tetragonal Ca4PbTe5 (I4/mmm)
functional: r²SCAN
lattice parameter a: 4.538 Å
length of lattice vector c: 32.11 Å
mass density: 5.050 g cm⁻³
nearest-neighbor distance averaged over all atoms: 3.192 Å
distance from tellurium to the closest atom in its first coordination shell: 3.181 Å
distance from tellurium to the furthest atom in its first coordination sphere: 3.257 Å

Ta3Re2C (P4132)
functional: r²SCAN
bulk modulus B: 300 GPa

LiNbO3-type ZnGeO3 (R3c), chromium replacing zinc, under the most favorable growth conditions for the defect
functional: r²SCAN with HSE06 band edges
remark: further charges may be stable
defect formation energy E^f for a mid-gap Fermi level: -0.97 eV

monoclinic Y5InN6 (P2/m), (010) in-plane biaxial strain of +2.4%
functional: GGA-PBEsol
mean atomic volume: 14.5 Å^3/atom

tetragonal MgF2 (110)/cubic ZnS (110) interface
functional: r²SCAN+rVV10
work of separation: 0.305 J m-2
shortest nearest-neighbor distance across the interface: 2.13 Å
interface dipole Δ: -0.277 eV

BaDy2CoO5 (Immm)
functional: r²SCAN+U
remark: 4f levels left out
computed VBM–CBM gap: 2.38 eV

rhombohedral Y2MgGeO6 (R-3)
functional: r²SCAN
Y 4d electron count per atom (filled states): 1.2
VBM-referenced center of mass of the occupied Y 4d partial DOS: -2.38 eV
Ge 4s electron count per atom (filled states): 0.5
VBM-referenced center of mass of the occupied Ge 4s partial DOS: -6.97 eV
Ge 4p electron count per atom (filled states): 0.9
VBM-referenced center of mass of the occupied Ge 4p partial DOS: -4.20 eV

CaBi2MgCdI2Br10 (C2), gap: G0W0, wavelength: 589, thickness: 500
functional: G₀W₀@r²SCAN (with r²SCAN's spin-orbit coupling added)
computed SOC-corrected band gap: 3.21 eV
computed difference between the minimum direct and fundamental band gaps including spin–orbit coupling: 0.14 eV